- antiperovskite Ba₃SnO: r²SCAN+SOC (remark: The undoped crystal's own electrons and holes change the coefficient by 10 μV/K or more up to 10¹⁹ per cm³ at 300 K, up to 10²⁰ at 600 K and up to 10²⁰ at 900 K, and the second set's often at heavier doping and lower temperature too. Those values hang on the overlap, and on giving electrons and holes the same relaxation time. r2SCAN can close a real gap. HSE06 gives these bands a gap of 0.04 eV) intrinsic electron or hole concentration at 300 K 8e+18 cm^-3, intrinsic electron or hole concentration at 600 K 2.7e+19 cm^-3, intrinsic electron or hole concentration at 900 K 6.1e+19 cm^-3
- Ca₃Cu₂Zn₂P₄ (No. 164), -3% strain applied along the [0001] axis: PET-MAD-S 1.6 (machine-learned potential) min. optical phonon freq. at Γ (imag. as negative) 61.30 cm-1
- Hf3CN (R3m): r2SCAN ħω_p (directional average) 3.267 eV, ab-plane unscreened plasma frequency 3.283 eV, ω_p ∥ c 3.234 eV, product of resistivity and electron mean free path, averaged over directions 16.46 10⁻¹⁶ Ω m², bulk resistivity × MFP, basal plane 16.47 10⁻¹⁶ Ω m², ρλ figure of merit for c-axis transport 16.45 10⁻¹⁶ Ω m²
- Ba2HfZrO6 (Fm-3m), -3% biaxial strain in the (001) plane, other dimensions held: HSE06 (remark: without LO-TO splitting) highest Γ-point phonon frequency 912 cm-1
- Ag3SF (C2/m): r2SCAN C44 7.9 GPa, C55 17.5 GPa, C66 4.3 GPa, C15 -18.7 GPa, C25 -10.7 GPa, C35 -10.9 GPa
- Y₂Co₁₄Ga₃ (No. 160): r2SCAN calculated VBM–CBM gap 0.00 eV
- Pu₃SnH (No. 221): r2SCAN cell volume per atom 22.7 Å³ per atom
- VCoB3 (Cmcm): r2SCAN (remark: without LO-TO splitting) highest Γ-point phonon frequency 942 cm-1
- Ag₂CuGeO₄ (No. 12): r²SCAN+U (remark: the magnetic order is undecided) largest site-resolved magnetic moment 0.70 Bohr magnetons, magnetization 0.12 T, energy by which FM order is favored over the best competing order 0.0 meV per magnetic atom
- Ni₆PtSb (No. 225): r2SCAN interband contribution to ε_2 at 3 eV 10, interband contribution to ε_2 at 5 eV 7.1
- Mn5C2 (C2/c), double counting: fixed, bands: r2scan, kelvin: 600: r²SCAN+DMFT at 600 K with a fixed double counting relative DMFT spectral weight of the magnetic ions at the poorer gap edge (taken as 0 for no gap or a gap set by a wide band) 0.00 %
- Tl₂CeGeSe₄ (No. 10): r²SCAN+rVV10 shifted to the HSE06 gap RI at 589 nm (along b) 3.83, refractive index n for 589 nm light polarised at 49° to the c axis 3.89, refractive index n at 32° from [100] (λ = 589 nm) 4.30